compound & symmetry & functional & result \\
\hline
stannite Cu2HgSnSe4 & I-42m & WC & volume of the unit cell 397.9 Å³; number of atoms in the cell 16 \\
Ta3C2 & Cmcm & HSE06 hybrid DFT & volume of the unit cell 247.4 Å³; number of formula units Z 4; volume per atom 12.37 Å³ \\
orthorhombic CaSiN₂ & Pbca, orthorhombic & r²SCAN0 & volume of the unit cell 762.9 Å³; number of atoms in the cell 64; volume per atom 11.92 Å³ \\
cubic TlPd₃H & Pm-3m, cubic & r2SCAN meta-GGA & volume of the unit cell (Z = 1) 68.50 Å³ \\
trigonal RuZrBr₆ & P31m, trigonal & rVV10 & volume of the unit cell (Z = 1) 231.2 Å³ \\
ZnGa2S2Se2 & C2 & DFT (PBEsol) & volume of the unit cell (14 atoms) 307.4 Å³ \\
tetragonal AuTlS₂ & P4/mbm, tetragonal & r2SCAN meta-GGA & volume of the unit cell (Z = 2) 201.6 Å³; volume per atom 25.20 Å³ \\
tetragonal BiCuSb₂ & P4/nmm, tetragonal & r²SCAN+rVV10 & volume of the unit cell (Z = 2) 213.2 Å³ \\